beta-WB (space group Cmcm)
functional: r²SCAN
vibrational free energy (50 K): 68 meV/atom
vibrational free energy (100 K): 66 meV/atom
vibrational free energy (200 K): 56 meV/atom
vibrational free energy (298 K): 39 meV/atom
vibrational free energy (600 K): -49 meV/atom
vibrational free energy (1000 K): -222 meV/atom

Bi<sub>2</sub>SbTe (space group R-3m)
functional: r²SCAN+rVV10
mean Bader basin volume (Bi): 30.1 Å³
mean Bader basin volume (Sb): 33.0 Å³
mean Bader basin volume (Te): 36.1 Å³

Al<sub>2</sub>PtIrNi<sub>2</sub>Zr<sub>2</sub> (space group P-4m2)
functional: r²SCAN
states at the Fermi level: 0.35 per eV per atom

BiMg2O4 (space group Fd-3m)
functional: r²SCAN
field gradient Vzz (Mg): -0.54 ×10²¹ V/m²
field gradient's asymmetry (Mg): 0.02
quadrupole coupling size (Mg): 2.60 MHz
highest NQR line (Mg): 0.779 MHz
field gradient Vzz (O): 9.59 ×10²¹ V/m²
field gradient's asymmetry (O): 0.01

Sr4AgGa3 (space group Pmm2)
functional: r²SCAN
unscreened plasma energy of free electrons: 2.78 eV
least unscreened plasma energy over polarisations: 1.47 eV
lowest plasmon: 10.19 eV
plasmonic quality −ε1/ε2 at 633 nm: 0.33
sunlight absorbed by an opaque piece: 45 %
daylight through a 10 nm film: 42 %

P63/mmc Pm(0001) on R-3m Bi2Te3(0001)
functional: r²SCAN+rVV10
remark: this method failed a lab check: work of separation
work of separation: 1.77 J/m²

Ni<sub>2</sub>S (nickel sulfide) (space group Cmcm)
functional: HSEsol
computed band gap: 0.00 eV

Ti4CoSn (space group P4/mcc)
functional: r²SCAN
states at Fermi level with spin-orbit coupling: 1.01 per eV per atom

rhombohedral Bi<sub>2</sub>Te<sub>3</sub> (space group R-3m)
functional: rev-vdW-DF2
net magnetic moment: 0.00 μB per atom

Ba<sub>2</sub>CoCl<sub>6</sub> (barium cobalt chloride) (space group P2<sub>1</sub>/c)
functional: r²SCAN+U+rVV10 shifted to the HSE06 gap
refractive index at long wavelengths: 1.81
electronic permittivity: 3.28
refractive index at 589 nm: 1.84
birefringence at long wavelengths: 0.010
birefringence at 589 nm: 0.011
Abbe number: 42

Na<sub>4</sub>MnO<sub>4</sub> (sodium manganese oxide) (space group P-1), double counting: following, bands: pbesol, kelvin: 600
functional: PBEsol+DMFT at 600 K
magnetic ions' share of the states at the poorer edge of the gap by DMFT, taken as 0 if there is no gap or a wide band sets it: 58 %

Na2Ag2NpSe4 (space group C2/m)
functional: r²SCAN
mean electron effective mass: 6.10 electron masses